Within r2SCAN, tetragonal Y₂Pd₉Sb (space group P4/mmm, No. 123) is found to have a plasma frequency of 2.82 eV, a rms Fermi velocity of 5.54 ×10⁵ m/s, a resistivity times mean free path of 37.5 ×10⁻¹⁶ Ω m², a lowest plasma frequency of 2.27 eV, a highest plasma frequency of 3.05 eV and a resistivity times mean free path along best axis of 33.3 ×10⁻¹⁶ Ω m².
Ba4BiP (space group P4/mmm) was studied in r2SCAN+rVV10, where its resistivity times mean free path along worst axis equals 43.0 ×10⁻¹⁶ Ω m².
tetragonal Pd₁₂Sn₃As (space group P4/mmm, No. 123) was studied in r2SCAN, where its formation energy equals -0.4 eV/atom.
Within r2SCAN+rVV10, triclinic C₁₂H₂₂N₁₀O₈ (space group P-1, No. 2) is found to have a bulk modulus of 23 GPa.
Within r2SCAN, tetragonal Al₂TeO₆ (110) (space group P4₂/mnm, No. 136) is found to have a surface energy of 1.6 J/m2.
Pd14AlSn (space group P4/mmm) was studied in r2SCAN, where its mean Bader basin volume (Pd) equals 15.7 Å³, its mean Bader basin volume (Al) equals 7.2 Å³ and its mean Bader basin volume (Sn) equals 14.4 Å³.
Within r2SCAN with HSE06 band edges, C on P's site in MgBeSi2P4 (space group I-4) (in the growth that favours it most) (remark: further charges may be stable) is found to have a formation energy with Fermi level in mid gap of 2.05 eV.
MgNi2O4 (space group I41/amd) was studied in r2SCAN+U, where its calculated least direct gap equals 0.65 eV.
trigonal Be₆Al₂O₉ (space group P-31m, No. 162) was studied in r2SCAN, where its density equals 3.28 g/cm³, its energy above competing phases equals 61 meV/atom and its cohesive energy equals 6.29 eV/atom.
tetragonal Cs₂OsBr₂Cl₄ (space group I4/mmm, No. 139) was studied in r2SCAN+rVV10, where its net magnetic moment equals 0.0 μB/atom.
Within r2SCAN+rVV10, rhombohedral InSn₃I₈ (space group R-3m, No. 166) is found to have a volume of 40 Å³/atom.
Within HSE06, orthorhombic CrRh₂ (space group Cmcm, No. 63) is found to have a formation energy of 0.3 eV/atom.
Within r2SCAN, Zr5Ga2Sb2 (space group Cmce) (remark: metallic, and in good metals electrons carry most of the heat) is found to have a bulk over shear modulus of 2.77, a longitudinal sound speed of 4.78 km/s, a transverse sound speed of 2.36 km/s, a mean sound speed of 2.65 km/s, a Debye temperature of 283 K and a minimum lattice thermal conductivity of 0.68 W/(m K).
CaPtGe (space group Imm2) was studied in r2SCAN, where its permittivity at 633 nm (ε1) equals -4.4 and its permittivity at 633 nm (ε2) equals 19.
orthorhombic In₃VO₇ (space group Cmcm, No. 63) was studied in r2SCAN, where its electrons per atom (filled shells, O 2p) equals 4.9 and its band centre from the valence band top (filled shells, O 2p) equals -2.36 eV.
Al5P2As3 (space group C2) was studied in HSE06, where its shortest distance between two atoms equals 2.378 Å.
tetragonal Sr₂Ga₇Si (space group P-4m2, No. 115) was studied in r2SCAN, where its mean Bader charge (Sr) equals 1.39 e, its mean Bader charge (Ga) equals -0.32 e and its mean Bader charge (Si) equals -0.54 e.
orthorhombic CdBi₂ (space group Pnnm, No. 58) was studied in r2SCAN+rVV10, where its field gradient Vzz (Cd) equals -7.61 ×10²¹ V/m², its field gradient's asymmetry (Cd) equals 0.88, its field gradient Vzz (Bi) equals -33.5 ×10²¹ V/m², its field gradient's asymmetry (Bi) equals 0.52, its quadrupole coupling size (Bi) equals 342 MHz and its highest NQR line (Bi) equals 55.8 MHz.
Within r2SCAN, a missing O atom (VO) in N₁₈.₁₈O₄₅.₄₅Si₃₆.₃₆ glass (site-averaged) (remark: the same calculation in HSE06 failed its lab check in oxides; a learned potential made the glass) is found to have a transition level above valence band (+2/+1) of 0.33 eV, a transition level above valence band (+1/0) of -0.24 eV, a transition level above valence band (0/-1) of 3.98 eV, a transition level above valence band (-1/-2) of 3.49 eV, a transition level above valence band (+2/0) of 0.05 eV and a transition level above valence band (0/-2) of 3.74 eV.
monoclinic Zr₄Co₂In₄Sn (space group P2/m, No. 10) was studied in r2SCAN, where its volume equals 20 Å³/atom.
rhombohedral CoRh₄Si₂ (space group R-3m, No. 166) was studied in r2SCAN, where its density equals 9.24 g/cm³, its energy above competing phases equals 46 meV/atom, its cohesive energy equals 5.69 eV/atom and its states at Fermi level equals 0.49 per eV per atom.
Mg2B24C (space group P-4n2) was studied in r2SCAN, where its specific heat at 300 K equals 0.980 J/(g K).
cubic Au₄InBi (space group F-43m, No. 216) was studied in r2SCAN, where its states at the Fermi level per eV per atom of its element (Au 5d) equals 0.079, its states at the Fermi level per eV per atom of its element (In 5s) equals 0.16, its states at the Fermi level per eV per atom of its element (In 5p) equals 0.29, its states at the Fermi level per eV per atom of its element (Bi 6s) equals 0.043 and its states at the Fermi level per eV per atom of its element (Bi 6p) equals 0.62.
Within r2SCAN, monoclinic Ca₅Au₅Zn₂ (space group C2/m, No. 12) is found to have a states at the Fermi level per eV per atom of its element (Ca 3d) of 0.46, a states at the Fermi level per eV per atom of its element (Au 5d) of 0.047 and a states at the Fermi level per eV per atom of its element (Zn 3d) of 0.005.